First-principles data

orthorhombic Au3Mg5Ba (Cmcm) by r2SCAN meta-GGA -> unscreened plasma energy of free electrons 4.41 eV, least unscreened plasma energy over polarisations 3.29 eV, lowest plasmon 8.42 eV, plasmonic quality −ε1/ε2 at 633 nm 1.1, sunlight absorbed by an opaque piece 27 %, daylight through a 10 nm film 34 %
KV5S8 (Cm) by r2SCAN meta-GGA -> rms displacement along one axis at 0 K (K) 0.068 Å, rms displacement along one axis at 0 K (V) 0.044 Å, rms displacement along one axis at 0 K (S) 0.048 Å
orthorhombic MoTaCsO6 (Imma) by r2SCAN meta-GGA -> mean Bader charge (Cs) 0.92 e, mean Bader charge (Ta) 3.06 e, mean Bader charge (Mo) 2.93 e, mean Bader charge (O) -1.15 e
Sc6InBi (P4/mmm) by r2SCAN meta-GGA -> interband ε2 (0.5 eV) 59, interband ε2 (0.75 eV) 39, interband ε2 (1 eV) 25, interband ε2 (1.25 eV) 17, interband ε2 (1.5 eV) 15, interband ε2 (2 eV) 14
CuTaO3 (C2/m), holes by r2SCAN + spin-orbit coupling (remark: The undoped crystal's own electrons and holes change the coefficient by 10 μV/K or more up to 10¹⁸ per cm³ at 900 K, and the second set's often at heavier doping and lower temperature too. Those values hang on the gap, and on giving electrons and holes the same relaxation time. r2SCAN usually makes a gap too narrow. HSE06 gives these bands a gap of 2.84 eV; The holes are so heavy that they may hop rather than move in bands, which the calculation assumes) -> highest power factor over relaxation time (300 K) 4.7 ×10¹⁰ W/(m K² s), highest power factor over relaxation time (600 K) 5.2 ×10¹⁰ W/(m K² s), highest power factor over relaxation time (900 K) 4.8 ×10¹⁰ W/(m K² s)
orthorhombic La5P4As (Immm) by DFT (PBEsol) -> bulk modulus 76 GPa
orthorhombic Li2SbAsS4 (Imma) by r2SCAN shifted to the HSE06 gap -> refractive index at 589 nm (along a) 4.34, refractive index at 589 nm (along b) 4.24, refractive index at 589 nm (along c) 4.29
monoclinic In2RaF8 (C2/m) by r2SCAN shifted to the HSE06 gap -> refractive index at long wavelengths 1.59, electronic permittivity 2.52, refractive index at 589 nm 1.60, birefringence at long wavelengths 0.014, birefringence at 589 nm 0.015, Abbe number 77
MnPt12In3 (P4/mmm) by r2SCAN meta-GGA -> density 17.92 g/cm³, energy above competing phases 6 meV/atom, cohesive energy 5.36 eV/atom, states at Fermi level 0.86 per eV per atom
triclinic Hg2CuCaF8 (P-1) by r2SCAN meta-GGA -> magnetisation 0.071 T
C14H11KO4 (C2/c) by r2SCAN+rVV10 -> elastic constant (C46) 0.2 GPa
orthorhombic Zr2BaF11 (Ibam) by r2SCAN meta-GGA -> net moment 0.1 μB/atom